formula  space group  theory  result
Li3PdIn2O6  C2/m  HSE  max. abs. magnetic moment per Pd atom (within atomic spheres) 0.56 μ_B; max. abs. magnetic moment per O atom (within atomic spheres) 0.10 μ_B
Nb3Ir4In2Sb3  P-43m  r2SCAN+rVV10  magnetic moment per atom 0.00 Bohr magnetons per atom